Calculated properties

At the CHGNet 0.3.0 (machine-learned potential) level, ZrO2 (space group P42/nmc) shows a volume of the conventional unit cell (6 atoms) of 70.25 Å³ and a volume per atom of 11.71 Å³.
At the r2SCAN meta-GGA level, SrTaBr₇ (space group P2₁/m) shows a volume of the conventional unit cell (18 atoms) of 727.1 Å³.
At the r2SCAN+rVV10 level, W₂TiMoSe₈ (space group Pmm2) shows a volume of the conventional unit cell (Z = 1) of 252.1 Å³ and a volume per atom of 21.01 Å³.
At the r2SCAN+U level, FeSbO₃ (space group P2₁/c) shows a volume of the conventional unit cell of 618.0 Å³ and a number of formula units Z of 8.
According to r2SCAN meta-GGA, Y6Cu8P8O3 (space group C222) has a volume of the conventional unit cell (Z = 2) of 772.0 Å³.
According to MACE-MPA-0 (machine-learned potential), Ga2Se2Te (space group I41md) has a volume of the conventional unit cell of 600.5 Å³ and a number of formula units Z of 4.
At the DFT (PBEsol) level, Ge6O (space group P-31c) shows a volume of the conventional unit cell (Z = 2) of 231.7 Å³.
According to vdW-DF-C09, Al₅P₂SbAs₂ (space group C2) has a volume of the conventional unit cell (20 atoms) of 470.1 Å³ and a volume per atom of 23.51 Å³.
According to vdW-DF-cx, W₂SeS₃ (space group P3m1) has a volume of the conventional unit cell (6 atoms) of 109.8 Å³.
According to r2SCAN+rVV10, chalcopyrite InAlAs₂ has a volume of the conventional unit cell of 402.9 Å³ and a number of atoms in the cell of 16.
According to HSE06 hybrid DFT, Au₂AgGa (space group R3̄m) has a volume of the conventional unit cell (hexagonal axes, 12 atoms) of 208.5 Å³.
At the bond-order (force field) level, ZnCdTe₂ (space group R3m) shows a volume of the conventional unit cell (hexagonal axes) of 736.2 Å³ and a number of formula units Z of 6.
At the MACE-MPA-0+D3(BJ) (machine-learned potential) level, double perovskite Ca₂TiSiO₆ shows a volume of the conventional unit cell of 408.5 Å³, a number of atoms in the cell of 40 and a volume per atom of 10.21 Å³.
At the r2SCAN+rVV10 level, Hg₂CdSeS₂ (space group Cmc2₁) shows a volume of the conventional unit cell of 636.0 Å³, a number of atoms in the cell of 24 and a volume per atom of 26.50 Å³.
According to HSE06 hybrid DFT, Mg₂Ge₂As₃P (space group C2) has a volume of the conventional unit cell of 383.8 Å³ and a number of formula units Z of 2.
According to PET-OMat-S (machine-learned potential), Co₂PdNi₃ (space group C2/m) has a volume of the conventional unit cell (12 atoms) of 139.5 Å³ and a volume per atom of 11.62 Å³.